Simulation summary

Task: estimate the DFT (r2SCAN) result for the (20-1) surface of MnTa2Se4 (C2/m) (ending in Se over Se and Ta).
Answer: Se surface-atom displacement along the outward normal, referenced to the slab center 0.05 Å

Q: What does r2SCAN+rVV10 give for the (100) surface of Ag2HgSiTe2Se2 (C2) (ending in Ag over Te)?
A: The Ag surface-atom displacement along the outward normal, referenced to the slab center is -1.31 Å.

Task: estimate the DFT (r2SCAN) result for the MgPt5As(100) surface (P4/mmm) (outermost layer half a layer of MgPt2, subsurface Pt3As).
Answer: Mg surface-atom displacement along the outward normal, referenced to the slab center -0.04 Å and Pt surface-atom displacement along the outward normal, referenced to the slab center -0.10 Å

Q: What does r2SCAN+rVV10 give for the Sn3Te2S(001) surface (Immm) (outermost layer half a layer of SnS, subsurface Sn)?
A: The Sn surface-atom displacement along the outward normal, referenced to the slab center is -0.25 Å and the S surface-atom displacement along the outward normal, referenced to the slab center is -0.26 Å.

Q: What does r2SCAN+rVV10 give for the Ca(H2PO4)2·H2O(-123) surface (P-1) (outermost layer H, subsurface H (out of CaH4O5), O (out of HPO2), H2O (out of CaH4O5), O (out of PO2), PO (out of PO2), H, CaH2O4 (out of CaH4O5), HPO (out of HPO2), HPO2, CaH3O5 (out of CaH4O5) and PO2)?
A: The H surface-atom displacement along the outward normal, referenced to the slab center is 0.03 Å.

Task: estimate the r2SCAN+U result for the (110) surface plane of Co-åkermanite (Ca2CoSi2O7) (outermost layer half a layer of Co, subsurface 2 O).
Answer: Co surface-atom displacement along the outward normal, referenced to the slab center -0.55 Å

Q: What does DFT (r2SCAN) give for the beta-AgAlO2(010) surface (outermost layer O, subsurface AgAl)?
A: The O surface-atom displacement along the outward normal, referenced to the slab center is 0.17 Å.

Task: estimate the DFT (r2SCAN) result for the BaCuP2O7(001) surface (P-1) (outermost layer CuPO3, subsurface O).
Answer: P surface-atom displacement along the outward normal, referenced to the slab center -0.01 Å and Cu surface-atom displacement along the outward normal, referenced to the slab center 0.84 Å

Q: What does r2SCAN+U give for the MgFeSi2O6(001) surface (C2/c) (outermost layer O, subsurface O, O and Si)?
A: The O surface-atom displacement along the outward normal, referenced to the slab center is -0.40 Å.

Q: What does DFT (r2SCAN) give for the K2Pb(OH)6(10-11) surface (R-3) (outermost layer H, subsurface O)?
A: The H surface-atom displacement along the outward normal, referenced to the slab center is 0.12 Å.

Q: What does r2SCAN+rVV10 give for the AlGeTe3(0001) surface (P-31m) (outermost layer 3 Te, subsurface Ge)?
A: The Te surface-atom displacement along the outward normal, referenced to the slab center is -0.01 Å.

Q: What does DFT (r2SCAN) give for the YIr2B2(111) surface (Fddd) (outermost layer Y, subsurface B)?
A: The Y surface-atom displacement along the outward normal, referenced to the slab center is -0.26 Å.

Q: What does DFT (r2SCAN) give for the (001) surface of Y2Ti3Si4 (P21/c) (ending in half a plane of Ti over Y)?
A: The Ti surface-atom displacement along the outward normal, referenced to the slab center is -0.21 Å.

Q: What does DFT (r2SCAN) give for the (101) surface of Pt3Ge (I4/mcm) (ending in Pt over PtGe)?
A: The Pt surface-atom displacement along the outward normal, referenced to the slab center is -0.16 Å.

Task: estimate the r2SCAN+rVV10 result for the BiF5(110) surface (I4/m) (outermost layer F, subsurface F and BiF).
Answer: F surface-atom displacement along the outward normal, referenced to the slab center -0.01 Å

Q: What does DFT (r2SCAN) give for the LaPdP(10-10) surface (P63/mmc) (outermost layer PdP, subsurface 2 La)?
A: The Pd surface-atom displacement along the outward normal, referenced to the slab center is -0.19 Å and the P surface-atom displacement along the outward normal, referenced to the slab center is -0.18 Å.